Calculated properties

r2SCAN gives VWMnFe$_{3}$Al$_{2}$ in R3m, No. 160 a unit cell volume (hexagonal axes) of 284.2 Å³ and a number of formula units Z of 3.

r²SCAN+rVV10 predicts that C$_{12}$H$_{24}$N$_{2}$S$_{2}$ in P$\bar{1}$, No. 2 has a unit cell volume (40 atoms) of 347.6 Å³.

HSE06 predicts that Tl$_{2}$AgCuF$_{6}$ in Fm$\bar{3}$m, No. 225 has a unit cell volume (Z = 4) of 644.0 Å³.

HSE06 predicts that dmitryivanovite (monocalcium aluminate) has a unit cell volume (56 atoms) of 705.0 Å³ and a volume per atom of 12.59 Å³.